Crystal, Symmetry, Method, Result
silver dicyanamide, Cmcm, PET-MAD-S 1.6+D3(BJ) (machine-learned potential), conventional cell volume (Z = 4) 326.1 Å³; volume per atom 13.59 Å³
Hg5STe4, Imm2, PBEsol, unit cell volume 653.9 Å³; number of atoms in the cell 20; volume per atom 32.69 Å³